At the r2SCAN+rVV10 level, C10H12N4O5S (P1) shows an electron effective mass for density of states calculations of 13 mₑ, a N<sub>c</sub> at 300 K of 1.1e+21 cm^-3, a ΔE to next CB of 0.79 eV, a m<sub>h</sub>* of 8.9 mₑ, a hole density-of-states effective mass of 9.3 mₑ and a valence-band effective DOS at 300 K of 7.2e+20 cm^-3.

According to r2SCAN+rVV10, monoclinic C9H16BNS (No. 9) has an electron effective mass for density of states calculations of 6.0 mₑ, a N<sub>c</sub> at 300 K of 3.7e+20 cm^-3, a ΔE to next CB of 0.18 eV, a m<sub>h</sub>* of 20 mₑ, a hole density-of-states effective mass of 10 mₑ and a valence-band effective DOS at 300 K of 8.2e+20 cm^-3.